Calculated properties

Q: What does rVV10 give for C14H14N4O4 (P-1) (+3% biaxial strain in the (001) plane)?
A: The calculated smallest valence-to-conduction band gap at the same k-point is 1.600 eV.

Task: estimate the TASK result for Au2BaSiTe3Se (No. 1).
Answer: calculated smallest valence-to-conduction band gap at the same k-point 1.459 eV